With r2SCAN, we obtain for cubic BBi₂Ni₆ (space group Fm3̄m) a conventional cell volume of 468.9 Å³ and a number of atoms in the cell of 36.

Calculations on Hf11Al3B16 (space group P-6m2) with r2SCAN yield a unit cell volume of 356.4 Å³, a number of atoms in the cell of 30 and a volume per atom of 11.88 Å³.